N12 run on B5PAs2Sb2 (space group Imm2) finished: theoretical widest gap near the Fermi level = 0.400 eV, theoretical gap between filled and empty levels = 0.400 eV
r²SCAN+U run on Ce3UO8 (space group R-3m) finished: nearest neighbours (U–O) = 2.13 Å, nearest neighbours (Ce–O) = 2.33 Å
r²SCAN run on Ba5B4TeO14 (space group P4/mnc) finished: highest phonon frequency = 1449 cm-1, mean phonon frequency = 441 cm-1, Debye temperature of the mean phonon frequency = 846 K, widest phonon gap = 223 cm-1, zero point energy = 82.0 meV/atom, isochoric specific heat at 298 K = 0.387 J/(g K)
r²SCAN+rVV10 run on Cs2BeCrS4 (space group Fddd) finished: energy above hull = 17 meV/atom, cohesive energy = 3.91 eV/atom, density = 3.35 g/cm³
r²SCAN run on Hf4AlGeC2 (space group P-6m2) finished: mean Bader charge (Hf) = 1.64 e, mean Bader charge (Al) = -0.91 e, mean Bader charge (Ge) = -1.15 e, mean Bader charge (C) = -2.24 e
r²SCAN-L run on ZrTa2Se4Te2 (space group P3m1) (remark: doubtful: it includes the strain energy of another functional's geometry) finished: formation energy = -0.86 eV/atom
MACE-MPA-0 (machine-learned potential) run on B2AsN (space group P-4m2), +1% biaxial strain parallel to (001) (remark: doubtful: it relaxed to a cell whose proportions differ from the given one's by over 8%) finished: lowest optical phonon at the zone centre (negative if imaginary) = 315.1 cm⁻¹
WC run on Pb2CdSn2S5 (space group R-3m), +1.5% biaxial strain parallel to (0001) finished: energy relative to the unstrained cell = 3.145 meV/atom, mean in-plane stress, positive in tension = 1.332 GPa
r²SCAN run on CaIrGaAl (space group Cmc21) finished: plasma frequency = 4.68 eV, rms Fermi velocity = 6.04 ×10⁵ m/s, resistivity times mean free path = 14.5 ×10⁻¹⁶ Ω m², lowest plasma frequency = 2.46 eV, highest plasma frequency = 5.57 eV, resistivity times mean free path along best axis = 10.9 ×10⁻¹⁶ Ω m²
r²SCAN run on MgNi4P2 (space group P42/mnm) finished: plasma frequency = 3.71 eV, rms Fermi velocity = 3.80 ×10⁵ m/s, resistivity times mean free path = 15.2 ×10⁻¹⁶ Ω m², lowest plasma frequency = 3.35 eV, highest plasma frequency = 4.35 eV, resistivity times mean free path along best axis = 12.2 ×10⁻¹⁶ Ω m²
rVV10 run on skippenite (Bi2Se2Te) (space group R-3m), +1.2% uniaxial strain along [0001] finished: hole mass (harmonic mean over directions) = 0.189 m_e, energy relative to the unstrained cell = 0.448 meV/atom, uniaxial stress, positive in tension = 0.369 GPa
r²SCAN+rVV10 run on K5AuO2Br2 (space group Pbam) finished: electron density of states mass = 0.92 m_e, effective density of conduction states at 300 K = 2.2e+19 per cm³, distance to the next conduction band = 0.26 eV, hole mass = 6.0 m_e, hole density of states mass = 13 m_e, effective density of valence states at 300 K = 1.1e+21 per cm³
r²SCAN run on RhPt3Ga (space group Cmcm) finished: states at the Fermi level = 0.80 per eV per atom
r²SCAN shifted to the HSE06 gap run on K3FeO2 (space group P41212) finished: theoretical onset above band gap = 0.03 eV, onset of direct absorption at 10 per μm = 2.73 eV, direct absorption at 589 nm = 0.00 per μm, efficiency of an ideal solar cell 0.5 μm thick by direct absorption = 9.4 %
r²SCAN+D3(BJ) run on BClBrI (space group P21/m), under 3 GPa pressure finished: lowest optical phonon at the zone centre (negative if imaginary) = 40.12 cm⁻¹
r²SCAN run on Zr4AgIn (space group Cmmm) finished: states at the Fermi level per eV per atom of its element (Zr 4d) = 1.11, states at the Fermi level per eV per atom of its element (Ag 4d) = 0.070, states at the Fermi level per eV per atom of its element (In 5s) = 0.018, states at the Fermi level per eV per atom of its element (In 5p) = 0.60
r²SCAN run on Ru2FeSn (space group Fm-3m) finished: reflectance (450 nm) = 58 %, reflectance (550 nm) = 61 %, reflectance (633 nm) = 54 %, reflectance (650 nm) = 53 %
r²SCAN run on L12 Mn3Ge (space group Pm-3m), isolated Te solute atom (remark: it replaces Ge) finished: heat of solution at saturation = 1.57 eV, change of volume = 11.5 Å³ per solute atom
the study of a defect (r²SCAN, against HSE06's band edges) run on HgGa4Sb4Te (space group R3m), Mn_{i} finished: interstitial's formation energy in mid-gap, from its element = 0.41 eV
r²SCAN run on NaCaSi4 (space group R-3m) finished: formation energy = -0.18 eV/atom
r²SCAN+rVV10 with HSE06 band edges run on praseodymium oxide bromide (PrOBr) (space group P4/nmm), Tb_{Pr}, under the most favorable growth conditions for the defect finished: formation energy with Fermi level in mid gap = 0.18 eV
r²SCAN+rVV10 run on Na4Ac3NpS8 (space group R-3m), 237Np Mössbauer spectrum finished: isomer shift against NpAl2 (Np) = 24 mm/s
r²SCAN run on Cu3O2F2 (space group P21/c), absolute temperature 300 K finished: frequency below which heat is carried in 100 nm grains (50%) = 61 cm-1, frequency below which heat is carried in 100 nm grains (90%) = 183 cm-1
HSE06 run on Mg2AgInSe4 (space group I-42m) finished: theoretical band gap = 2.18 eV
r²SCAN+rVV10 run on amorphous In2O3–SiO2 (85.2 mol% In2O3, 14.8 mol% SiO2) (remark: a learned potential made the glass) finished: harmonic heat capacity (500 K) = 0.431 J/(g K), harmonic heat capacity (600 K) = 0.444 J/(g K)
r²SCAN+rVV10 run on Rb2S(111) grown on ZnV2O6(201) finished: work of separation = 0.42 J/m², shortest distance across = 2.77 Å, interface dipole = -3.39 eV
r²SCAN run on SrPdSb (space group I41md), (100) facet, slab thickness = 6.7 Å (remark: doubtful) finished: density of states within about 0.2 eV of the Fermi level = 0.695 states/eV per atom
r²SCAN run on ScMgGa2 (space group P4/mmm), (100) facet, top layer ScGa, then MgGa and, on the other side, top layer MgGa, then ScGa finished: mean surface energy = 1.12 J/m², mean tensile surface stress averaged over directions = 1.9 N/m
r²SCAN shifted to the HSE06 gap run on Li4SnGeO6 (space group C2) finished: onset of direct absorption at 1 per μm = 5.85 eV, theoretical onset above band gap = 0.26 eV, onset of direct absorption at 10 per μm = 6.31 eV, direct absorption at 589 nm = 0.00 per μm, efficiency of an ideal solar cell 0.5 μm thick by direct absorption = 0.0 %
HSE06 run on InSnBi (space group R3m) finished: theoretical band gap with spin-orbit coupling = 0.00 eV
r²SCAN run on Mg4Ga2N (space group I41/amd) finished: bulk modulus = 74 GPa
r²SCAN run on La6Ni2Pd (space group Immm) finished: volume = 28.0 Å³/atom